Calculated properties

At the r²SCAN, quasi-harmonic to first order, at constant pressure, with the electrons' part, if any level, LuNbC2 (No. 166) shows a r2SCAN-calculated heat capacity Cp at room temperature of 78.0 J/(mol K).